Simulation summary

DFT (PBEsol) predicts that rock-salt YS has an electronic mean free path at room temperature of 5.133 nm. r2SCAN meta-GGA predicts that SrSn₂Si₂ (P3̄m1, no. 164) (remark: doubtful) has an electronic mean free path at room temperature of 10.55 nm.